First-principles data

## triclinic C₂₂H₄F₈O₂ (P1̄, #2)
r²SCAN+rVV10 shifted to the HSE06 gap results
calculated onset energy in excess of the band gap Eg: 0.20 eV
threshold energy for direct absorption of 10 per micrometer: 2.75 eV
optical absorption coefficient for vertical transitions at a wavelength of 589 nm: 0.00 per μm
ideal solar cell efficiency η (thickness L = 0.5 μm, direct absorption): 7.6 %